Computed values

Crystal & Symmetry & System & Functional & Remark & ω$_{max}$(Γ) [cm^-1] \\
\hline
Pb$_{2}$SiS$_{4}$ & P2$_{1}$/c & - & r2SCAN & without LO-TO splitting & 536 \\
Dy$_{2}$CdTe$_{4}$ & Fd$\bar{3}$m & - & r2SCAN+rVV10 & without LO-TO splitting & 166 \\
Chevrel-phase Mo$_{3}$Te$_{4}$ & - & - & r2SCAN & without LO-TO splitting & 261 \\
V2BC & Amm2 & on the lattice of Ti2BC & HSE06 & without LO-TO splitting & 640 \\
CaPbO3 & C2/m & - & PBEsol & without LO-TO splitting & 611 \\
Pt$_{2}$MoTeSe$_{5}$ & Cm & - & MACE-MPA-0 (machine-learned potential) & doubtful: it relaxed to a cell whose proportions differ from the given one's by over 8%; without LO-TO splitting & 249 \\
TiGe$_{3}$C$_{4}$ & P3m1 & - & PBEsol & without LO-TO splitting & 757 \\
YAgSeS & P3m1 & -0.5% biaxial strain in the (0001) plane & PBEsol & without LO-TO splitting & 327 \\
CdInGaSe$_{2}$Te$_{2}$ & C2 & at 1 GPa & r2SCAN & without LO-TO splitting & 241 \\
NaCuSe & P6$_{3}$/mmc & - & PBEsol & without LO-TO splitting & 212 \\
CdY$_{2}$Ag & P4/mmm & ε$_{biax}$ = +2.4% in the (001) plane & MACE-MPA-0 (machine-learned potential) & without LO-TO splitting & 122 \\
HfPt$_{2}$Te$_{6}$ & R$\bar{3}$ & - & rVV10 & without LO-TO splitting & 158 \\